First-principles data

Ti2CrCoPt2Al2 (Pmmm), +0.75% uniaxial strain along [100] | PBEsol+DMFT | Sommerfeld coefficient γ: 14.536 mJ/(mol K²)
cubic intermetallic CoPd (Pm3̄m, No. 221), on the lattice of CoNi | PBEsol+DMFT | Sommerfeld coefficient γ: 42.90 mJ/(mol K²)
orthorhombic hafnium vanadium nitride Hf₂V₂N₃ (Imm2, No. 44) | PBEsol+DMFT | Sommerfeld coefficient γ: 18.886 mJ/(mol K²)
Rh (Fm-3m) | PBEsol+DMFT | Sommerfeld coefficient γ: 3.777 mJ/(mol K²) [experimental value: Sommerfeld coefficient 5.033 mJ/(mol K²) (low-temperature specific heat)]
hexagonal titanium diboride (TiB2) (P6/mmm, No. 191), on the lattice of CrB2 | PBEsol+DMFT | Sommerfeld coefficient γ: 0.873 mJ/(mol K²) [experimental value: unstrained TiB2 (P6/mmm): Sommerfeld coefficient 1.401 mJ/(mol K²)]
tetragonal palladium indium selenide Pd₅InSe (P4/mmm, No. 123) | PBEsol+DMFT | Sommerfeld coefficient γ: 7.000 mJ/(mol K²)
Ru2Ag2Co (R3m) | PBEsol+DMFT | Sommerfeld coefficient γ: 24.990 mJ/(mol K²)
rhombohedral intermetallic Co₃Ni₂ (R3̄m, No. 166) | PBEsol+DMFT | Sommerfeld coefficient γ: 70.15 mJ/(mol K²)
hexagonal calcium rhodium germanide CaRh₃Ge₂ (P6/mmm, No. 191) | PBEsol+DMFT | Sommerfeld coefficient γ: 6.486 mJ/(mol K²)
tetragonal intermetallic PtNi₂ (I4₁/amd, No. 141), (001) surface plane, 11.0 Å film | PBEsol+DMFT (remark: doubtful: the k-mesh, or the interpolation on it, may be too coarse) | Sommerfeld coefficient γ: 34.62 mJ/(mol K²)
tetragonal hafnium nickel silicide HfNi₂Si₂ (I4/mmm, No. 139), at 5 GPa | PBEsol+DMFT | Sommerfeld coefficient γ: 5.660 mJ/(mol K²)
tetragonal strontium titanium antimonide SrTiSb (I4/mmm, No. 139), -0.5% biaxial strain in the (110) plane | PBEsol+DMFT | Sommerfeld coefficient γ: 13.737 mJ/(mol K²)